Cr5MnRh6 (space group Cmmm) was studied in DFT-r2SCAN, where its average Bader charge of Cr equals 0.82 e, its average Bader charge of Mn equals 0.69 e and its average Bader charge of Rh equals -0.80 e.